Simulation summary

With r2SCAN, we obtain for MgBi2O6 [P-31m] a unit cell volume of 115.9 Å³ and a number of formula units Z of 1.
Calculations on Al4AsPBi2 [Pm] with PET-MAD-S 1.6 (machine-learned potential) yield a unit cell volume of 213.4 Å³, a number of atoms in the cell of 8 and a volume per atom of 26.67 Å³.